First-principles data

formula	functional	remark	result
AlAs1−xPx (x = 0.0625)/AlxGa1−xP (x = 0.25) heterojunction, pseudomorphic on GaAs0.3125P0.6875(001)	HSE06 + SOC	-	conduction band discontinuity ΔEc (positive if higher in Al0.25Ga0.75P) 0.244 eV; valence band discontinuity ΔEv (positive if higher in AlAs0.9375P0.0625) 0.118 eV; theoretical Eg(AlAs0.9375P0.0625) 1.752 eV; theoretical Eg(Al0.25Ga0.75P) 2.115 eV
Si0.5625Ge0.4375/Si0.15625Ge0.84375 on Si0.5Ge0.5(001)	HSE06 + SOC	-	conduction band discontinuity ΔEc (positive if higher in Si0.15625Ge0.84375) 0.242 eV; valence band discontinuity ΔEv (positive if higher in Si0.5625Ge0.4375) -0.402 eV; theoretical Eg(Si0.5625Ge0.4375) 0.955 eV; theoretical Eg(Si0.15625Ge0.84375) 0.794 eV
Al0.625Ga0.375As0.5625P0.4375/AlxGa1−xAs (x = 0.5) heterojunction, pseudomorphic on GaAs0.8125P0.1875(001)	HSE06 + SOC	-	conduction band discontinuity ΔEc (positive if higher in Al0.5Ga0.5As) 0.221 eV; valence band discontinuity ΔEv (positive if higher in Al0.625Ga0.375As0.5625P0.4375) -0.287 eV; theoretical Eg(Al0.625Ga0.375As0.5625P0.4375) 1.955 eV; theoretical Eg(Al0.5Ga0.5As) 1.890 eV
AlxGa1−xAs (x = 0.3125)/AlxGa1−xAs (x = 0.1875) heterojunction, pseudomorphic on GaAs(110)	HSE06 + SOC	-	conduction band discontinuity ΔEc (positive if higher in Al0.1875Ga0.8125As) -0.121 eV; valence band discontinuity ΔEv (positive if higher in Al0.3125Ga0.6875As) -0.064 eV; theoretical Eg(Al0.3125Ga0.6875As) 1.719 eV; theoretical Eg(Al0.1875Ga0.8125As) 1.534 eV
Si1−xSnx (x = 0.125)/Si1−xGex (x = 0.25) heterojunction, pseudomorphic on Si0.75Ge0.25(001)	HSE06 + SOC	-	conduction band discontinuity ΔEc (positive if higher in Si0.75Ge0.25) 0.077 eV; valence band discontinuity ΔEv (positive if higher in Si0.875Sn0.125) 0.222 eV; theoretical Eg(Si0.875Sn0.125) 0.721 eV; theoretical Eg(Si0.75Ge0.25) 1.020 eV
LaScO3/BiScO3 heterojunction, pseudomorphic on BiScO3(001)	a dielectric-dependent hybrid + SOC	this method failed a lab check: barrier for electrons	conduction band discontinuity ΔEc (positive if higher in BiScO3) -1.819 eV
GaP1−xSbx (x = 0.4375)/InxAl1−xAs (x = 0.1875) heterojunction, pseudomorphic on GaP0.5625Sb0.4375(001)	HSE06 + SOC	-	conduction band discontinuity ΔEc (positive if higher in In0.1875Al0.8125As) -0.096 eV; valence band discontinuity ΔEv (positive if higher in GaP0.5625Sb0.4375) 0.692 eV; theoretical Eg(GaP0.5625Sb0.4375) 1.375 eV; theoretical Eg(In0.1875Al0.8125As) 1.971 eV
InP/In0.75Ga0.25As0.0625P0.9375 heterojunction, pseudomorphic on InP(001)	HSE06 + SOC	-	conduction band discontinuity ΔEc (positive if higher in In0.75Ga0.25As0.0625P0.9375) 0.023 eV; valence band discontinuity ΔEv (positive if higher in InP) -0.118 eV; theoretical Eg(InP) 1.384 eV; theoretical Eg(In0.75Ga0.25As0.0625P0.9375) 1.289 eV
PbHfO3/LaInO3 on YSc0.25Lu0.75O3(001)	a dielectric-dependent hybrid + SOC	this method failed a lab check: barrier for electrons	conduction band discontinuity ΔEc (positive if higher in LaInO3) 0.872 eV
InxAl1−xN (x = 0.125)/AlxGa1−xN (x = 0.375) heterojunction, pseudomorphic on In0.1875Al0.8125N(0001)	HSE06 + SOC	-	conduction band discontinuity ΔEc (positive if higher in Al0.375Ga0.625N) -0.218 eV; theoretical Eg(In0.125Al0.875N) 4.33 eV; theoretical Eg(Al0.375Ga0.625N) 3.87 eV
In0.1875Al0.3125Ga0.5Sb/In0.9375Al0.0625P0.6875Sb0.3125 heterojunction, pseudomorphic on GaSb(001)	HSE06 + SOC	-	conduction band discontinuity ΔEc (positive if higher in In0.9375Al0.0625P0.6875Sb0.3125) -0.699 eV; valence band discontinuity ΔEv (positive if higher in In0.1875Al0.3125Ga0.5Sb) 0.396 eV; theoretical Eg(In0.1875Al0.3125Ga0.5Sb) 0.909 eV; theoretical Eg(In0.9375Al0.0625P0.6875Sb0.3125) 0.606 eV
GaAs1−xSbx (x = 0.8125)/AlxGa1−xSb (x = 0.875) heterojunction, pseudomorphic on AlAs0.125Sb0.875(001)	HSE06 + SOC	-	conduction band discontinuity ΔEc (positive if higher in Al0.875Ga0.125Sb) 0.653 eV; valence band discontinuity ΔEv (positive if higher in GaAs0.1875Sb0.8125) 0.343 eV; theoretical Eg(GaAs0.1875Sb0.8125) 0.387 eV; theoretical Eg(Al0.875Ga0.125Sb) 1.383 eV
Si1−xGex (x = 0.4375)/Si1−xSnx (x = 0.09375) heterojunction, pseudomorphic on Si(110)	HSE06 + SOC	-	conduction band discontinuity ΔEc (positive if higher in Si0.90625Sn0.09375) -0.241 eV; valence band discontinuity ΔEv (positive if higher in Si0.5625Ge0.4375) 0.0399 eV; theoretical Eg(Si0.5625Ge0.4375) 0.752 eV; theoretical Eg(Si0.90625Sn0.09375) 0.550 eV
Zn0.375Mg0.625S0.75Se0.25/Zn0.8125Mg0.1875S0.625Se0.125Te0.25 heterojunction, pseudomorphic on GaAs(001)	HSE06 + SOC	-	conduction band discontinuity ΔEc (positive if higher in Zn0.8125Mg0.1875S0.625Se0.125Te0.25) -0.193 eV; valence band discontinuity ΔEv (positive if higher in Zn0.375Mg0.625S0.75Se0.25) -1.01 eV; theoretical Eg(Zn0.375Mg0.625S0.75Se0.25) 3.52 eV; theoretical Eg(Zn0.8125Mg0.1875S0.625Se0.125Te0.25) 2.32 eV
AlxGa1−xP (x = 0.6875)/AlAs1−xPx (x = 0.5625) heterojunction, pseudomorphic on In0.0625Al0.9375P(001)	HSE06 + SOC	-	conduction band discontinuity ΔEc (positive if higher in AlAs0.4375P0.5625) -0.090 eV; valence band discontinuity ΔEv (positive if higher in Al0.6875Ga0.3125P) -0.121 eV; theoretical Eg(Al0.6875Ga0.3125P) 2.173 eV; theoretical Eg(AlAs0.4375P0.5625) 1.962 eV
β-(AlxGa1−x)2O3 (x = 0.125)/β-(AlxGa1−x)2O3 (x = 0.375) heterojunction, pseudomorphic on β-Al0.75Ga1.25O3(−201)	a dielectric-dependent hybrid + SOC	-	conduction band discontinuity ΔEc (positive if higher in β-Al0.75Ga1.25O3) 0.410 eV; theoretical Eg(β-Al0.25Ga1.75O3) 5.419 eV; theoretical Eg(β-Al0.75Ga1.25O3) 5.946 eV
CdTe/MgTe heterojunction, pseudomorphic on MgTe(001)	HSE06 + SOC	-	conduction band discontinuity ΔEc (positive if higher in MgTe) 1.01 eV; valence band discontinuity ΔEv (positive if higher in CdTe) 0.731 eV; theoretical Eg(CdTe) 1.26 eV; theoretical Eg(MgTe) 3.00 eV
KxNa1−xTaO3 (x = 0.5)/Sr0.5Pb0.5Hf0.5Ti0.5O3 heterojunction, pseudomorphic on SrTiO3(001)	a dielectric-dependent hybrid + SOC	this method failed a lab check: barrier for electrons	conduction band discontinuity ΔEc (positive if higher in Sr0.5Pb0.5Hf0.5Ti0.5O3) 0.631 eV
InAs1−xPx (x = 0.25)/InAs heterojunction, pseudomorphic on InAs0.5625P0.4375(110)	HSE06 + SOC	-	conduction band discontinuity ΔEc (positive if higher in InAs) -0.090 eV; valence band discontinuity ΔEv (positive if higher in InAs0.75P0.25) -0.123 eV; theoretical Eg(InAs0.75P0.25) 0.567 eV; theoretical Eg(InAs) 0.354 eV
Hg0.4375Mg0.5625S0.75Te0.25/MgSe1−xTex (x = 0.0625) heterojunction, pseudomorphic on InP(001)	HSE06 + SOC	-	conduction band discontinuity ΔEc (positive if higher in MgSe0.9375Te0.0625) 1.134 eV; valence band discontinuity ΔEv (positive if higher in Hg0.4375Mg0.5625S0.75Te0.25) 0.576 eV; theoretical Eg(Hg0.4375Mg0.5625S0.75Te0.25) 1.474 eV; theoretical Eg(MgSe0.9375Te0.0625) 3.183 eV
β-Al0.75Ga1.25O3/β-AlIn0.25Ga0.75O3 on β-Ga2O3(001)	a dielectric-dependent hybrid + SOC	-	conduction band discontinuity ΔEc (positive if higher in β-AlIn0.25Ga0.75O3) -0.103 eV; theoretical Eg(β-Al0.75Ga1.25O3) 5.71 eV; theoretical Eg(β-AlIn0.25Ga0.75O3) 5.71 eV
β-(AlxGa1−x)2O3 (x = 0.125)/β-Al1.25In0.25Ga0.5O3 heterojunction, pseudomorphic on β-Al0.25Ga1.75O3(−201)	a dielectric-dependent hybrid + SOC	-	conduction band discontinuity ΔEc (positive if higher in β-Al1.25In0.25Ga0.5O3) 0.602 eV; theoretical Eg(β-Al0.25Ga1.75O3) 5.306 eV; theoretical Eg(β-Al1.25In0.25Ga0.5O3) 5.991 eV
InxGa1−xAs (x = 0.25)/Al0.9375Ga0.0625As0.75Sb0.25 heterojunction, pseudomorphic on GaAs(001)	HSE06 + SOC	-	conduction band discontinuity ΔEc (positive if higher in Al0.9375Ga0.0625As0.75Sb0.25) 0.307 eV; valence band discontinuity ΔEv (positive if higher in In0.25Ga0.75As) 0.152 eV; theoretical Eg(In0.25Ga0.75As) 0.950 eV; theoretical Eg(Al0.9375Ga0.0625As0.75Sb0.25) 1.41 eV
Hg0.3125Cd0.6875Se/ZnTe on GaSb(001)	HSE06 + SOC	-	conduction band discontinuity ΔEc (positive if higher in ZnTe) 1.680 eV; valence band discontinuity ΔEv (positive if higher in Hg0.3125Cd0.6875Se) -0.525 eV; theoretical Eg(Hg0.3125Cd0.6875Se) 0.804 eV; theoretical Eg(ZnTe) 1.959 eV